Simulation summary

crystal; symmetry; theory; remark; calculated largest energy gap near the Fermi level [eV]
LiFePO4; Cmcm; HSE06; doubtful; 3.279